{"formula": "BiAg5S4", "sg": "Cmc21", "xc": "r²SCAN+D4", "unit-cell volume [Å³]": 832.8, "number of formula units Z": 4, "volume per atom [Å³]": 20.82}
{"formula": "Pd2IrFe3", "sg": "P4/mmm", "xc": "r2SCAN", "unit-cell volume (6 atoms) [Å³]": 81.84}
{"formula": "pyrope (Al2Mg3Si3O12)", "xc": "revTPSS", "unit-cell volume (Z = 8) [Å³]": 1518, "volume per atom [Å³]": 9.490}
{"formula": "Sc3S2", "sg": "R-3m", "xc": "PET-OMAD-S (machine-learned potential)", "unit-cell volume (hexagonal axes, 15 atoms) [Å³]": 282.3}
{"formula": "CaIn3", "sg": "Pm-3m", "xc": "MS1", "unit-cell volume [Å³]": 103.7, "number of atoms in the cell": 4}
{"formula": "magnesium metasilicate post-perovskite", "sg": "Cmcm", "xc": "PET-OMat-S+D3(BJ) (machine-learned potential)", "unit-cell volume [Å³]": 164.1, "number of formula units Z": 4}
{"formula": "KCsH2I4", "sg": "I422", "xc": "vdW-DF-cx", "unit-cell volume [Å³]": 600.0, "number of formula units Z": 2}
{"formula": "AgCuSn2", "sg": "P-3m1", "xc": "PET-OMat-S (machine-learned potential)", "unit-cell volume [Å³]": 87.03, "number of formula units Z": 1, "volume per atom [Å³]": 21.76}